Simulation summary

[r2SCAN+rVV10] Ti2VMoTe5 in P21/m, monoclinic: volume of the unit cell = 1770 Å³, number of formula units Z = 8
[r2SCAN+rVV10] ZnPS3 in R-3, rhombohedral: volume of the unit cell (hexagonal axes, 30 atoms) = 591.0 Å³
[PET-OMat-S (machine-learned potential)] SnGe3S2Te2 in Cm, monoclinic: volume of the unit cell = 414.9 Å³, number of atoms in the cell = 16
[r²SCAN] BaZn12 in I4/mmm, tetragonal: volume of the unit cell (Z = 2) = 432.1 Å³
[LDA] GaAl2As3 in P3m1: volume of the unit cell = 133.7 Å³, number of atoms in the cell = 6, volume per atom = 22.29 Å³
[revPBE] Al2AsSb in P3m1: volume of the unit cell = 108.9 Å³, number of formula units Z = 1
[r2SCAN+rVV10] MnNiSb2 in P-3m1, trigonal: volume of the unit cell = 75.88 Å³, number of atoms in the cell = 4
[r²SCAN] NaLi3Pb2O6 in C2/m, monoclinic: volume of the unit cell = 275.5 Å³, number of formula units Z = 2
[GGA-PBEsol] Li3Sc2V2C in R-3m, rhombohedral: volume of the unit cell (hexagonal axes, Z = 3) = 414.5 Å³
[PET-MAD-S 1.6 (machine-learned potential)] Si4C3Sn in P3m1, trigonal: volume of the unit cell (Z = 1) = 110.6 Å³
[GGA-PBEsol] Fe2OSe in R-3m, rhombohedral (remark: not the ground state): volume of the unit cell (hexagonal axes, 12 atoms) = 147.8 Å³
[MS-B86bl] Au8Sn in I4/mmm, tetragonal: volume of the unit cell (Z = 2) = 317.6 Å³
[PET-OMat-S (machine-learned potential)] ZrHf3Si4 in Pmm2, orthorhombic: volume of the unit cell (8 atoms) = 143.3 Å³
[LDA] In3Sb2As in P3m1, trigonal: volume of the unit cell (6 atoms) = 188.3 Å³
[r2SCAN+U] FeSi5O12 in P2: volume of the unit cell = 237.6 Å³, number of atoms in the cell = 18
[HSEsol] InGa2Al2Sb5 in C2, monoclinic: volume of the unit cell = 587.8 Å³, number of atoms in the cell = 20
[LDA] BaNi2Sn2O7 in I4/mmm (remark: not the ground state; doubtful): volume of the unit cell (24 atoms) = 284.3 Å³
[GGA-PBEsol] MnCo2PtNi4 in P-4m2: volume of the unit cell (Z = 1) = 89.70 Å³
[PET-OMat-S (machine-learned potential)] NbWAl in P-6m2, hexagonal: volume of the unit cell (Z = 1) = 50.94 Å³
[r²SCAN] Fe4Rh3Pd2 in C2/m: volume of the unit cell = 246.8 Å³, number of formula units Z = 2
[HSE] lutetium monogermanide in Cmcm, orthorhombic: volume of the unit cell = 170.1 Å³, number of atoms in the cell = 8
[PET-OMAD-S (machine-learned potential)] beta-chromium heminitride: volume of the unit cell = 83.64 Å³, number of atoms in the cell = 9, volume per atom = 9.294 Å³
[rigid-ion Morse (force field)] BST 50/50 in Pm, monoclinic (remark: doubtful): volume of the unit cell (10 atoms) = 124.5 Å³
[r²SCAN] EuZnSn in Pnma, orthorhombic: volume of the unit cell = 298.0 Å³, number of formula units Z = 4, volume per atom = 24.83 Å³
[r²SCAN] Ba3Zn in P4/mmm, tetragonal: volume of the unit cell = 197.1 Å³, number of atoms in the cell = 4, volume per atom = 49.27 Å³
[OFR2] TiTa2Nb3N6 in P3m1, trigonal: volume of the unit cell = 127.0 Å³, number of atoms in the cell = 12
[r2SCAN+U] KFeSn3O8 in Cm, monoclinic: volume of the unit cell = 344.2 Å³, number of atoms in the cell = 26, volume per atom = 13.24 Å³
[LDA] W2SSe3 in P3m1, trigonal: volume of the unit cell = 114.0 Å³, number of formula units Z = 1
[r²SCAN] LaPO in P21/m, monoclinic: volume of the unit cell (12 atoms) = 251.3 Å³, volume per atom = 20.94 Å³
[PW91] rocksalt silver(I) bromide: volume of the unit cell (Z = 4) = 197.9 Å³, volume per atom = 24.74 Å³
[MACE-MPA-0 (machine-learned potential)] TiTaO4 in P4/mmm, tetragonal: volume of the unit cell (6 atoms) = 60.36 Å³, volume per atom = 10.06 Å³
[MACE-MPA-0 (machine-learned potential)] Mn3Ir4 in I4/mmm: volume of the unit cell = 185.2 Å³, number of atoms in the cell = 14